compound & space group & method & mean on site force constant (Sn) [N/m] & mean on site force constant (Se) [N/m] & mean on site force constant (S) [N/m] \\
\hline
ordered Sn2Se0.5S2.5 & C2/m & r2SCAN+rVV10 & 107 & 78 & 81 \\